Computed values

According to HSE06 hybrid DFT, ZrAlCaF₉ [P1] has a total magnetic moment of 0.00 μB per formula unit. At the r2SCAN meta-GGA level, GaCr₃Nb₂ [R-3m] shows a total spin moment per formula unit of 0.00 μB. At the HSE06 hybrid DFT level, K₂As [P4₂/mnm] shows a magnetic moment per formula unit of 0.00 μB. According to r2SCAN meta-GGA, SnPt₂Tb [P6₃/mmc] (remark: 4f moments left out) has a total magnetic moment of 0.00 μB/formula unit. At the r2SCAN meta-GGA level, CuIn3Sb2Te2 [P-4m2] shows a magnetic moment per formula unit of 0.00 μB. According to GGA-PBE, Zn₃Ni₄Sc [P4/mmm] has a magnetic moment of 0.00 μB/formula unit. At the r2SCAN meta-GGA level, Fe₄O₅ [Cmcm] (remark: other calculations of this phase find no net moment) shows a total spin moment of 18.0 μB per formula unit. According to r2SCAN+rVV10, In₄Cu₃AgTe₈ [P1] has a total magnetic moment of 0.00 μB per formula unit. At the r2SCAN+rVV10 level, In₂MgTe₄ [I-4] shows a net magnetic moment of 0.00 μB per formula unit. At the r2SCAN meta-GGA level, Mg₄BaSi₃ [P4/mmm] shows a magnetic moment per formula unit of 0.00 μB. According to GGA-PBEsol, K4NiO4 [C2/m] (remark: another spin order may be lower) has a total spin moment of 2.00 μB per formula unit. According to DFT-LDA, Sr2HfRuO6 [P4/mmm] has a net moment of 0.00 μB/formula unit.